Calculated properties

Formula; Space group; Case; Functional; E_bind (single F interstitial) [eV]; Volume change on inserting one F atom [Å³]; Change in total magnetization of the cell upon insertion of one F atom [μ_B]
Hf5TiC5; C2/m; F interstitial; DFT-r2SCAN; 4.37; 1.9; 0.00